Calculated properties

When YMo3N6 (P63/mcm) is calculated with r²SCAN, the density is 6.01 g/cm³, the cohesive energy is 5.63 eV/atom and the states at Fermi level is 0.576 per eV per atom. We ran r²SCAN on LuB3 (Pmc21) and found that its density is 8.29 g/cm³, its energy above competing phases is 66 meV/atom, its cohesive energy is 6.32 eV/atom and its states at Fermi level is 0.15 per eV per atom. When EuZn2Sn2 (P2_1/m) is calculated with r²SCAN, the density is 7.33 g/cm³. When C12H17ClN4O (P-1) is calculated with r²SCAN+rVV10, the density is 1.45 g/cm³. We ran r²SCAN+rVV10 on LiBa2Th2ONF8 (I-4m2) and found that its density is 7.25 g/cm³, its energy above competing phases is -23 meV/atom and its cohesive energy is 6.20 eV/atom. When AgCu2Cd2V3O12 (I4_1/a) is calculated with r²SCAN, the density is 5.65 g/cm³, the energy above competing phases is 47 meV/atom and the cohesive energy is 4.81 eV/atom. We ran r²SCAN on alpha-NdIr2Si2 and found that its density is 11.38 g/cm³, its energy above competing phases is -103 meV/atom and its states at Fermi level is 0.39 per eV per atom. When VCr2P3 (P6_3/mcm) is calculated with r²SCAN, the density is 4.72 g/cm³, the energy above competing phases is 33 meV/atom, the cohesive energy is 4.29 eV/atom and the states at Fermi level is 0.45 per eV per atom. We ran r²SCAN on Y2Cu2Cd (P4/mbm) and found that its density is 6.60 g/cm³, its energy above competing phases is 14 meV/atom, its cohesive energy is 3.73 eV/atom and its states at Fermi level is 0.88 per eV per atom. We ran r²SCAN on amorphous Ni51Cu30P19 (remark: a learned potential made the glass) and found that its density is 8.13 g/cm³. When AgSc16W15N48 (P1) is calculated with r²SCAN, the density is 7.59 g/cm³ and the cohesive energy is 6.20 eV/atom. When amorphous Si11As8Te81 is calculated with r²SCAN+rVV10 (remark: a learned potential made the glass), the density is 5.283 g/cm³, the Young's modulus is 18.636 GPa, the mean coordination is 2.450, the mean bond length is 2.698 Å and the formation energy is 0.084 eV/atom. We ran r²SCAN on ThRu2 (Fd-3m) (no spin) and found that its density is 12.97 g/cm³, its cohesive energy is 6.48 eV/atom and its states at Fermi level is 1.334 per eV per atom. We ran r²SCAN on Hf2SnGeO8 (C222) and found that its density is 7.184 g/cm³, its mean distance to the nearest neighbour is 1.970 Å, its lattice constant a is 5.495 Å, its lattice constant b is 10.33 Å, its lattice constant c is 5.507 Å and its mean distance from Sn to its 6 nearest neighbours is 2.059 Å. When amorphous Si77K23 oxide is calculated with r²SCAN+rVV10 (remark: a learned potential made the glass), the density is 2.244 g/cm³, the Young's modulus is 45.147 GPa, the mean coordination of the cations is 4.531, the mean bond length is 2.018 Å and the formation energy is -2.874 eV/atom. We ran r²SCAN on MgHf2Ta2C2 (P6_3/mmc) and found that its density is 11.33 g/cm³, its energy above competing phases is 63 meV/atom, its cohesive energy is 7.09 eV/atom and its states at Fermi level is 0.37 per eV per atom. When a-Nb2O5-TiO2-Ta2O5 (42.3 mol% Nb2O5 and 11.5 mol% Ta2O5, balance TiO2) is calculated with r²SCAN+rVV10 (remark: a learned potential made the glass), the density is 4.807 g/cm³, the Young's modulus is 88.525 GPa, the mean coordination of the cations is 5.589, the mean bond length is 1.945 Å and the formation energy is -2.987 eV/atom. When UNiAs2 (P4/nmm) is calculated with r²SCAN, the density is 10.1 g/cm³. When Hg2Be3SSe4 (R3m) is calculated with HSE, the density is 6.150 g/cm³, the mean distance to the nearest neighbour is 2.293 Å, the lattice constant a is 3.857 Å, the lattice constant c is 48.80 Å and the mean distance from the Be site to its 4 nearest neighbours is 2.288 Å. We ran GGA-PBEsol on Cs3Na3Be3(BO3)4 (R3m) and found that its density is 3.48 g/cm³. We ran r²SCAN on Ti4AgZn (P4/mmm) and found that its density is 6.09 g/cm³, its energy above competing phases is -2 meV/atom, its cohesive energy is 3.96 eV/atom and its states at Fermi level is 0.62 per eV per atom. We ran r²SCAN on TbTe (Fm-3m) and found that its density is 8.12 g/cm³, its energy above competing phases is 34 meV/atom and its states at Fermi level is 0.54 per eV per atom. We ran r²SCAN on CuHgSe2 (I-42d) and found that its density is 7.22 g/cm³, its energy above competing phases is 34 meV/atom, its cohesive energy is 2.55 eV/atom and its states at Fermi level is 0.69 per eV per atom. We ran r²SCAN on Hf3Pt3GaSn2 (Imm2) and found that its density is 12.67 g/cm³, its energy above competing phases is 54 meV/atom, its cohesive energy is 6.07 eV/atom and its states at Fermi level is 0.51 per eV per atom.